PBEsol+DMFT gives the neutral Va_{Mg} defect in CoMgB (space group P4/nmm) (24-atom cell) a maximum PM-phase persistent d-shell moment of 0.088 μB and a highest instantaneous on-site magnetic moment of the d electrons of 1.383 μB. PBEsol+DMFT gives AlIn2TiO6 (space group R3) (+1% biaxial strain in the (0001) plane) a maximum PM-phase persistent d-shell moment of 0.954 μB and a highest instantaneous on-site magnetic moment of the d electrons of 1.335 μB. PBEsol+DMFT gives CoTiO3 (space group Pnma) (on the lattice of MnTiO3) a maximum PM-phase persistent d-shell moment of 2.876 μB and a highest instantaneous on-site magnetic moment of the d electrons of 2.900 μB. PBEsol+DMFT gives NiPt6CoMn (space group Fmm2) a maximum PM-phase persistent d-shell moment of 3.645 μB and a highest instantaneous on-site magnetic moment of the d electrons of 3.804 μB. PBEsol+DMFT predicts that NbZrHfSb (space group I4/mmm) has a maximum PM-phase persistent d-shell moment of 0.094 μB, a highest instantaneous on-site magnetic moment of the d electrons of 1.709 μB and a quasiparticle mass enhancement of 1.050. PBEsol+DMFT predicts that Al4CuZnO8 (space group F-43m) (at 2 GPa) has a maximum PM-phase persistent d-shell moment of 0.946 μB and a highest instantaneous on-site magnetic moment of the d electrons of 0.975 μB. PBEsol+DMFT gives Mn3Sr2As2O2 (space group I4/mmm) a maximum PM-phase persistent d-shell moment of 4.366 μB and a highest instantaneous on-site magnetic moment of the d electrons of 4.439 μB. PBEsol+DMFT predicts that Mn substituting for Cu in CuInSiTe4 (space group I-4) (1 in 5) has a maximum PM-phase persistent d-shell moment of 4.782 μB and a highest instantaneous on-site magnetic moment of the d electrons of 4.807 μB. PBEsol+DMFT predicts that Co4NbTi (space group Pmma) (2 + 2 superlattice) has a maximum PM-phase persistent d-shell moment of 0.319 μB, a highest instantaneous on-site magnetic moment of the d electrons of 1.766 μB and a quasiparticle mass enhancement of 1.460. PBEsol+DMFT gives AlRuBa2O6 (space group Fm-3m) (+3% shear strain between [110] and [001]) (remark: not the ground state) a maximum PM-phase persistent d-shell moment of 2.297 μB and a highest instantaneous on-site magnetic moment of the d electrons of 2.624 μB. PBEsol+DMFT predicts that TaTiS2Se2 (space group C2/m) has a maximum PM-phase persistent d-shell moment of 0.146 μB, a highest instantaneous on-site magnetic moment of the d electrons of 1.505 μB and a quasiparticle mass enhancement of 1.080. PBEsol+DMFT gives Pt6CrV (space group P4/mmm) a maximum PM-phase persistent d-shell moment of 3.756 μB and a highest instantaneous on-site magnetic moment of the d electrons of 3.942 μB.